Computed values

DFT (r2SCAN) gives ScZr2NbC4 (I4/mmm, no. 139) a unit cell volume of 198.6 Å³ and a number of formula units Z of 2. DFT (r2SCAN) gives Ni2RuSe6 (Pca2_1, no. 29) a unit cell volume (36 atoms) of 650.5 Å³. DFT (PBEsol) gives CdHgTe2 (P3m1, no. 156) a cell volume V of 137.0 Å³ and a number of formula units Z of 1. r²SCAN+rVV10 predicts that Rb2TlSbI6 (I4/m, no. 87) has a conventional cell volume (20 atoms) of 920.2 Å³.